DFT results

Task: estimate the r2SCAN meta-GGA result for ZrHf3O8 in P1, No. 1.
Answer: average net Bader charge per Hf atom 2.74 e, average net Bader charge per Zr atom 2.70 e and average net Bader charge per O atom -1.36 e

Q: What does r²SCAN with HSE06 band edges give for an O interstitial in Sn3GeO8 in Immm, No. 71?
A: The charge-state transition level (0/1+) referenced to the VBM is 0.80 eV and the charge-state transition level (0/1+) under the CBM is 2.07 eV.